r2SCAN+SOC run on orthorhombic HgC4N2H4Cl2 [Imma] finished: hole-band spin splitting = 0.00 meV, k-linear spin-splitting coefficient of the valence band = 0.00 eV Å, spin-splitting energy ΔE (CB) = 0.00 meV, spin-splitting parameter α of the conduction band = 0.00 eV Å
r2SCAN shifted to the HSE06 gap run on triclinic KZn(HSO4)(SO4)·2H2O [P1] finished: RI at 589 nm (49° from the c axis) = 1.55, refractive index at 589 nm in a direction 38° from the a axis = 1.57, index of refraction at 31° to the b-axis for a wavelength of 589 nm = 1.57
r2SCAN run on triclinic SrYMnS4 [P-1] finished: logarithmic volume derivative of the magnetic moment = 0.16, hydrostatic bulk modulus = 41.2 GPa
r2SCAN run on hexagonal GdCuO2 [P6_3/mmc], neutral oxygen monovacancy, O-rich finished: energy of formation = 5.43 eV
r2SCAN+rVV10 run on rhombohedral Na2CdSnBr6 [R3] finished: nearest-neighbour bond length d(Cd–Br) = 2.74 angstrom, nearest-neighbour bond length d(Na–Br) = 2.88 angstrom, nearest-neighbour bond length d(Sn–Br) = 2.91 angstrom
r2SCAN+U run on orthorhombic Sr2YNi2AlO7 [Ima2] finished: average Bader volume of Sr = 16.2 Å^3, average Bader volume of Y = 12.3 Å^3, average Bader volume of Ni = 9.7 Å^3, average Bader volume of Al = 3.6 Å^3, average Bader volume of O = 14.2 Å^3
r2SCAN+rVV10 with HSE06 band edges run on monoclinic Cs3Pr2PmS6 [C2/m], praseodymium monovacancy, Δμ at the growth limit of lowest defect ΔH_f (remark: further charges may be stable) finished: energy of formation for net charge -3 with the electron chemical potential at the VBM = 7.71 eV
r2SCAN+U run on cubic CoF2 (cobalt(II) fluoride) [Fm-3m], (331) face, half a plane of F termination above half a plane of Co, half a plane of F and F, from the bulk band edges finished: surface electron affinity = 2.61 eV
r2SCAN+rVV10, corrected for spin-orbit coupling run on orthorhombic HgCl2 (mercuric chloride) [Pnma] finished: formation enthalpy = -0.84 eV per atom; vs experiment: formation enthalpy = -224.3 kJ/mol (298.15 K)
r2SCAN run on tetragonal Ta6MoOs [I4/mmm], Os-189 Moessbauer spectrometry finished: Os Mössbauer isomer shift with respect to the ¹⁸⁹Ir source = -1.02 mm/s
r2SCAN run on monoclinic ScAsO3 [C2/c], at 600 kelvin finished: wavenumber below which vibrational modes carry 50% of the heat current = 58 cm⁻¹, wavenumber below which vibrational modes carry 90% of the heat current = 204 cm⁻¹
r2SCAN run on rhombohedral Ca2Au15Sb2 [R-3m] finished: electric field gradient (EFG) V_zz at calcium nuclei = 2.14 ×10²¹ V/m², EFG asymmetry parameter η at the Ca site = 0.00, magnitude of e²qQ/h at the Ca site = 2.11 MHz, highest NQR transition frequency for Ca = 0.452 MHz, electric field gradient (EFG) V_zz at antimony nuclei = -2.19 ×10²¹ V/m², EFG asymmetry parameter η at the Sb site = 0.00
r2SCAN run on hexagonal V2GaC [P6_3/mmc] finished: wavelength of the reflectance dip = 480 nm, reflectance at the dip = 48 %
PBEsol run on cinnabar-type CdTe [P3121], +1% uniaxial strain along [1-100], other dimensions held finished: lowest zone-centre optic mode frequency (negative when imaginary) = 16.84 cm⁻¹
HSE12s run on rhombohedral NbS2 (niobium disulfide) [R-3m], (0001) plane strained biaxially by +2.4%, remaining dimensions unchanged finished: theoretical band gap = 0.00 eV; vs experiment: unstrained NbS2 (2H, P63/mmc): band gap = 0 eV (a metal, no gap)
r2SCAN run on trigonal Sr3ZnNb2O9 (strontium zinc niobate) [P-3m1] finished: orientationally averaged clamped-ion permittivity = 4.47